Computed values

* Si2Se (Cmcm): r2SCAN meta-GGA calculated density 3.17 g/cm3, formation energy ΔE_cp relative to the most competing phases 58 meV/atom, crystal binding energy relative to isolated atoms 4.16 eV/atom
* AlMn4B5 (Cmcm): r2SCAN meta-GGA calculated density 5.68 g/cm3, formation energy ΔE_cp relative to the most competing phases 47 meV/atom, crystal binding energy relative to isolated atoms 5.10 eV/atom, DOS at the Fermi level 0.31 per eV per atom
* amorphous W50Ni25P25: r2SCAN meta-GGA (remark: a learned potential made the glass) mass density (ρ) 13.7 g/cm3
* Al5Rh3NiO (P-4m2): DFT (PBEsol) calculated density 6.72 g/cm3, formation energy ΔE_cp relative to the most competing phases 116 meV/atom, DOS at the Fermi level 0.27 per eV per atom
* Ga3S4 (Cmcm): r2SCAN+rVV10 calculated density 3.49 g/cm3, formation energy ΔE_cp relative to the most competing phases 21 meV/atom, crystal binding energy relative to isolated atoms 3.84 eV/atom
* ScAsTe (Pnma): r2SCAN meta-GGA calculated density 6.09 g/cm3, formation energy ΔE_cp relative to the most competing phases 51 meV/atom, crystal binding energy relative to isolated atoms 4.15 eV/atom
* ordered CuGa0.125Al0.875O2 (R-3m): B3LYP calculated density 5.13 g/cm3, formation energy ΔE_cp relative to the most competing phases 4 meV/atom
* K2Co2(SO4)3 (P21): r2SCAN+U calculated density 3.27 g/cm3, formation energy ΔE_cp relative to the most competing phases -5 meV/atom
* WCrPb2O6 (Fm-3m), -0.8% [110] uniaxial strain: r2SCAN meta-GGA calculated density 10.05 g/cm3, ⟨d_NN⟩ 2.126 angstrom, shortest bond length from O to its first coordination sphere 1.960 angstrom, distance from oxygen to the furthest atom in its first coordination sphere 1.994 angstrom, mean transverse strain ε_trans 0.261 %
* ordered Cs1.5Rb0.5TlInTe2 (Pm): r2SCAN meta-GGA calculated density 5.042 g/cm3, ⟨d_NN⟩ 3.311 angstrom, length of lattice vector a 6.541 angstrom, b 4.865 angstrom, c 16.90 angstrom, β (conventional cell) 90.02 °
* Sr3Ba11 (Immm): r2SCAN meta-GGA calculated density 3.23 g/cm3
* amorphous Zn69In20Ga6Si5 oxide: r2SCAN+rVV10 (remark: a learned potential made the glass) mass density (ρ) 5.65 g/cm3
* Mg2PN3 (Cmc21): r2SCAN meta-GGA calculated density 3.12 g/cm3, formation energy ΔE_cp relative to the most competing phases -244 meV/atom, crystal binding energy relative to isolated atoms 4.65 eV/atom
* a-Zr51Si29P20: r2SCAN meta-GGA (remark: a learned potential made the glass) mass density (ρ) 5.450 g/cm3, energy of formation ΔE_f -0.864 eV/atom
* Er3Dy2S7 (C2/m): r2SCAN meta-GGA calculated density 6.53 g/cm3, formation energy ΔE_cp relative to the most competing phases -7 meV/atom, DOS at the Fermi level 0.11 per eV per atom
* ordered In0.5Ga1.5NAs (R3m): r2SCAN meta-GGA calculated density 5.832 g/cm3, ⟨d_NN⟩ 2.168 angstrom, length of lattice vector a 3.639 angstrom, c 37.38 angstrom, mean N-site bond distance (CN = 4) 2.135 angstrom
* InPdAgF6 (P4_2nm): r2SCAN meta-GGA calculated density 5.41 g/cm3
* MnNiAc2O6 (C2/m): r2SCAN+U calculated density 9.07 g/cm3
* Nb5O7 (Pmm2): r2SCAN meta-GGA calculated density 6.53 g/cm3, formation energy ΔE_cp relative to the most competing phases 91 meV/atom, crystal binding energy relative to isolated atoms 6.77 eV/atom, DOS at the Fermi level 0.25 per eV per atom
* Ga2Ce (P6/mmm): r2SCAN meta-GGA calculated density 6.83 g/cm3, formation energy ΔE_cp relative to the most competing phases 11 meV/atom, crystal binding energy relative to isolated atoms 3.94 eV/atom
* GeSe (R-3m): r2SCAN+D4 calculated density 5.24 g/cm3, formation energy ΔE_cp relative to the most competing phases -8 meV/atom [experimental value: GeSe (orthorhombic, Pnma): density 5.6 g/cm³ (298 K)]
* a-Ge34Te56.1Se9.9: a learned potential mass density (ρ) 5.143 g/cm3, number density of atoms 29.754 atoms/nm³, average coordination number 2.775
* Fe16Ta6Si7 (Fm-3m): DFT (PBEsol) calculated density 10.62 g/cm3, formation energy ΔE_cp relative to the most competing phases -47 meV/atom, DOS at the Fermi level 0.69 per eV per atom
* Li6Zr2O7 (C2/c): r2SCAN meta-GGA calculated density 3.57 g/cm3, formation energy ΔE_cp relative to the most competing phases -14 meV/atom, crystal binding energy relative to isolated atoms 5.49 eV/atom